trigonal Cr1 Er1 O6 Te1 (P-31c, no. 163) / r2SCAN+U / vib. entropy (50 K): 9.0 J/(mol K) / vib. entropy (100 K): 36.0 J/(mol K) / vib. entropy (200 K): 97.2 J/(mol K) / vib. entropy (298 K): 154.8 J/(mol K) / vib. entropy (600 K): 285.3 J/(mol K) / vib. entropy (1000 K): 393.3 J/(mol K)
orthorhombic Fe1 Gd3 O6 (Cmc21, no. 36) / r2SCAN+U / Cv (T = 50 K): 36 J/(mol K) / Cv (T = 100 K): 92 J/(mol K) / Cv (T = 200 K): 166 J/(mol K) / Cv (T = 298 K): 202 J/(mol K) / Cv (T = 600 K): 235 J/(mol K) / Cv (T = 1000 K): 244 J/(mol K)
orthorhombic B2 Ba1 Be2 O6 (Fddd, no. 70) / r2SCAN meta-GGA / Cv (T = 50 K): 26 J/(mol K) / Cv (T = 100 K): 62 J/(mol K) / Cv (T = 200 K): 116 J/(mol K) / Cv (T = 298 K): 157 J/(mol K) / Cv (T = 600 K): 224 J/(mol K) / Cv (T = 1000 K): 253 J/(mol K)
W2TiSe4Te2 (P3m1) / PBEsol+DMFT / linear specific heat coefficient γ: 10.080 mJ/(mol K²)
Gd5Pd2O12 (C2/m) / r2SCAN meta-GGA / formation energy relative to the convex hull: 26 meV per atom / energy of cohesion: 5.93 eV per atom / density of states at the Fermi energy: 0.47 per eV per atom / bare electronic specific heat coefficient γ: 21.1 mJ/(mol K²) / calculated density: 7.66 g/cc
rhombohedral S8 Sn1 Ti4 (R-3m, no. 166) / r2SCAN meta-GGA / formation energy relative to the convex hull: 15 meV per atom / energy of cohesion: 4.89 eV per atom / density of states at the Fermi energy: 0.47 per eV per atom / bare electronic specific heat coefficient γ: 14.3 mJ/(mol K²) / calculated density: 3.39 g/cc / formation energy with SOC: -1.382 eV per atom
triclinic KMnCl3·2H2O (P-1, no. 2) / r2SCAN+U / vib. entropy (50 K): 34 J/(mol K) / vib. entropy (100 K): 98 J/(mol K) / vib. entropy (200 K): 198 J/(mol K) / vib. entropy (298 K): 271 J/(mol K) / vib. entropy (600 K): 416 J/(mol K) / vib. entropy (1000 K): 532 J/(mol K)
NbMn4Co (F-43m) / PBEsol+DMFT / linear specific heat coefficient γ: 12.330 mJ/(mol K²)
MoGeSi (I4mm) / DFT (PBEsol) / lowest zone-center optical phonon frequency (negative if imaginary): 202.1 cm^-1 / average linear thermal expansion coefficient at room temperature: 7.849 ppm/°C / in-plane (⊥ c) coefficient of linear thermal expansion at room temperature: 6.931 ppm/°C / CTE ∥ c at room temperature: 9.684 ppm/°C / Grüneisen parameter at room temperature: 1.763 / constant-pressure heat capacity at room temperature: 67.92 J/(mol K)
hexagonal Co1 Ir1 (P-6m2, no. 187) / PBEsol+DMFT / linear specific heat coefficient γ: 20.22 mJ/(mol K²)
V6FeSi (Pm-3) / r2SCAN meta-GGA / formation energy relative to the convex hull: 17 meV per atom / energy of cohesion: 4.95 eV per atom / density of states at the Fermi energy: 0.87 per eV per atom / bare electronic specific heat coefficient γ: 16.32 mJ/(mol K²) / calculated density: 6.42 g/cc
tetragonal Cu1 Mg1 O2 (I41/amd, no. 141) / r2SCAN meta-GGA / Cv (T = 50 K): 6.8 J/(mol K) / Cv (T = 100 K): 26.4 J/(mol K) / Cv (T = 200 K): 60.4 J/(mol K) / Cv (T = 298 K): 77.6 J/(mol K) / Cv (T = 600 K): 93.2 J/(mol K) / Cv (T = 1000 K): 97.2 J/(mol K)
tetragonal Cu1 F2 O2 Sr2 (I4/mmm, no. 139) / PBEsol+DMFT / linear specific heat coefficient γ: 3.577 mJ/(mol K²)
monoclinic S6 Y1 Yb3 (P21/m, no. 11) / r2SCAN meta-GGA / formation energy relative to the convex hull: 57 meV per atom / energy of cohesion: 4.90 eV per atom / density of states at the Fermi energy: 0.54 per eV per atom / bare electronic specific heat coefficient γ: 12.8 mJ/(mol K²) / calculated density: 5.90 g/cc / formation energy with SOC: -2.140 eV per atom
monoclinic Co2 Cu1 In4 (C2/m, no. 12), lattice parameters set to Co2CuAl4 values / PBEsol+DMFT / linear specific heat coefficient γ: 19.635 mJ/(mol K²)
tetragonal H5 K2 Ti1 (P4/mmm, no. 123) / PBEsol+DMFT / linear specific heat coefficient γ: 25.344 mJ/(mol K²)
cubic Mg1 O4 Ti2 (Fd-3m, no. 227) / PBEsol+DMFT / linear specific heat coefficient γ: 19.404 mJ/(mol K²)
tetragonal S1 V2 (P4/nmm, no. 129) / PBEsol+DMFT / linear specific heat coefficient γ: 6.552 mJ/(mol K²)
WRu5, (10-10) film, about 8 Å thick ({11-20} on the underlying hexagonal axes), with Co for the outermost Ru / PBEsol+DMFT / linear specific heat coefficient γ: 71.94 mJ/(mol K²)
LiPdBi (I4mm) / r2SCAN, harmonic / upper-to-lower edge frequency ratio of the lowest phonon band gap (r2SCAN, 1 if no gap): 2.22 / zero-point energy (r2SCAN): 27.2 meV per atom / vib. entropy (298 K, r2SCAN): 125.7 J/(mol K)
tetragonal Al3 Ca2 Pt4 Sc1 (P-4m2, no. 115) / r2SCAN meta-GGA / formation energy relative to the convex hull: 54 meV per atom / energy of cohesion: 5.26 eV per atom / density of states at the Fermi energy: 0.55 per eV per atom / bare electronic specific heat coefficient γ: 12.9 mJ/(mol K²) / calculated density: 8.42 g/cc / formation energy with SOC: -1.074 eV per atom
Remeika phase Gd3Co4Sn13 / r2SCAN meta-GGA / formation energy relative to the convex hull: 31 meV per atom / energy of cohesion: 3.92 eV per atom / density of states at the Fermi energy: 0.36 per eV per atom / bare electronic specific heat coefficient γ: 17.0 mJ/(mol K²) / calculated density: 8.68 g/cc / formation energy with SOC: -0.247 eV per atom
V2AlC (R3m) / r2SCAN meta-GGA / SC gap: 0.075 meV / superconducting London penetration depth: 56 nm / coherence length: 680 nm / electronic specific heat coefficient γ including electron-phonon enhancement: 9.0 mJ/(K² mol of formula units) / total DOS at the Fermi level (both spins): 0.68 per eV per atom / ħΩ_p: 4.2 eV [measured: V2AlC (MAX phase, P63/mmc): Sommerfeld coefficient 9.08 mJ/(mol K²) (low-temperature heat capacity)]
GdCu3O3 (P2/c) / PET-OMat, harmonic, at constant volume, on a structure that the potential relaxed and DFT didn't / harmonic heat capacity at 298 K by a learned potential: 147.0 J/(mol K)